Simulation summary

r2SCAN meta-GGA predicts that Al₂As₂InSb (space group I4̄m2, no. 119) has a volume of the unit cell of 321.8 Å³ and a number of atoms in the cell of 12.

r²SCAN+rVV10 predicts that Te₃ZnZr (space group P2₁/m, no. 11) has a unit cell volume of 2374 Å³, a number of atoms in the cell of 80 and a volume per atom of 29.68 Å³.

PET-OMat-S (machine-learned potential) gives CuNiTi₂ (space group P2₁/m, no. 11) a unit cell volume (Z = 2) of 111.5 Å³.

HSE06 hybrid DFT gives Ni₅Ta (space group F4̄3m, no. 216) a conventional cell volume of 276.0 Å³, a number of formula units Z of 4 and a volume per atom of 11.50 Å³.

r2SCAN meta-GGA predicts that FeS₈Ti₄ (space group C2/m, no. 12) has a unit-cell volume of 468.8 Å³, a number of atoms in the cell of 26 and a volume per atom of 18.03 Å³.

r2SCAN meta-GGA gives MoO₆Te (space group P1̄, no. 2) a unit cell volume (32 atoms) of 386.6 Å³.

DFT-LDA predicts that Ti2SiN (space group R-3m) has a unit cell volume (hexagonal axes) of 144.0 Å³ and a number of formula units Z of 3.

GGA-PBEsol gives MoTaW₂ (space group P2/m, no. 10) a cell volume of 63.95 Å³ and a number of formula units Z of 1.

CHGNet 0.3.0 (machine-learned potential) predicts that hcp Ni (space group P6₃/mmc, no. 194) has a volume of the unit cell (2 atoms) of 21.47 Å³.

r2SCAN meta-GGA predicts that AgPdTe (space group F4̄3m, no. 216) has a unit cell volume of 258.5 Å³ and a number of atoms in the cell of 12.

PBE+D3 predicts that CdTe₄Zn₃ (space group Amm2, no. 38) has a unit-cell volume (16 atoms) of 479.7 Å³.

HSE03+SOC predicts that BaCuGe₂Pt (space group I4̄m2, no. 119) has a conventional cell volume of 213.6 Å³ and a number of atoms in the cell of 10.